DFT results

| Compound | Space group | Case | Functional | Remark | Calculated band gap Eg [eV] |
|---|---|---|---|---|---|
| tetragonal ordered Ni₂Ge₀.₅Si₀.₅ | P4mm | - | HSE06 | - | 0.00 |
| orthorhombic RbNbSe₃ | Cmc2₁ | biaxially strained by +2% in the (001) plane | r²SCANh | - | 0.62 |
| orthorhombic Ga₃PAs₂ | C222₁ | - | HSE06 | - | 1.74 |
| rhombohedral FeSb₃(PO₄)₆ | R3 | - | HSE06 | - | 4.66 |
| orthorhombic Ba₂HgF₈ | Immm | - | HSE06 | - | 0.18 |
| triclinic Ba₇BiCu₄Ir₄O₂₄ | P1 | - | HSE06 | - | 1.01 |
| rhombohedral Li₄CaN₂ | R3̄m | - | MS1 | - | 0.00 |
| LiYTe2 | P3m1 | - | HSE06 | - | 2.03 |
| orthorhombic ordered Ga₀.₅Al₁.₅NSb | Cmm2 | - | PBEsol | - | 0.00 |
| tetragonal CaCu₂In | P4/mmm | - | GAM | - | 0.00 |
| triclinic NaTlS₂O₇ | P1̄ | - | HSE06 | - | 6.31 |
| trigonal CsLiTeBr₆ | P312 | - | HSE06 | - | 3.31 |
| Tl2BiP2S7 | C2/c | - | HSE06 | - | 2.97 |
| monoclinic Mg₃Gd₂Co₂ | C2/m | - | BEEF-vdW | doubtful | 0.00 |
| 2H-TaS2 | P63/mmc | - | r²SCAN+D3(BJ) | - | 0.00 |
| triclinic Ca₄SnN₄ | P1̄ | keeping the Ca₄TiN₄ lattice | HSE06 | - | 2.23 |
| tetragonal ordered PbZr₀.₅Ti₀.₅O₃ | P4mm | - | HSE06 | - | 3.47 |
| tetragonal ordered Hf₀.₇₅Ti₀.₂₅O₂ | P4̄m2 | - | HSE06 | - | 3.81 |
| Tl3Na6SbAs2O12 | I222 | - | PBEsol | - | 2.37 |
| orthorhombic NbMoSi | Fmmm | - | PBEsol | - | 0.00 |
| rhombohedral Sr₃Ge₂Te₆ | R3̄c | - | HSE06 | - | 1.70 |
| rhombohedral Sc₃PuS₄ | R3̄m | - | HSE06 | - | 0.00 |
| triclinic SrWN₃ | P1 | - | DD-r²SCANH with spin-orbit coupling | - | 2.09 |
| tetragonal ordered ZrPdAgIn₀.₅Al₀.₅ | P4̄m2 | - | r²SCAN | - | 0.00 |